Calculated properties

Within r2SCAN, ZnSc₂ZrN₄ (I-4) is found to have a unit cell volume (Z = 2) of 225.4 Å³ and a volume per atom of 14.09 Å³.

SrLa₄Te₅ (I4/mmm) was studied in MACE-MPA-0 (machine-learned potential), where its cell volume V (Z = 2) equals 691.7 Å³.

Within PBEsol, InAl₄P₂As₃ (R3m) is found to have a cell volume (hexagonal axes) of 685.9 Å³, a number of formula units Z of 3 and a volume per atom of 22.86 Å³.

Within r2SCAN, Pd₄Au (I4/m) is found to have a volume of the conventional unit cell (10 atoms) of 154.5 Å³ and a volume per atom of 15.45 Å³.

Y₈AgGe₅ (I-4) was studied in r2SCAN, where its unit cell volume equals 697.2 Å³, its number of atoms in the cell equals 28 and its volume per atom equals 24.90 Å³.

ScInBiO₂ (I4mm) was studied in PBEsol, where its unit cell volume (10 atoms) equals 179.6 Å³ and its volume per atom equals 17.96 Å³.

AuIn2 (I4/mcm) was studied in WC, where its cell volume V (Z = 4) equals 265.7 Å³.

Within GFN1-xTB (tight binding), alpha-Ti (P63/mmc) is found to have a conventional cell volume (2 atoms) of 36.45 Å³.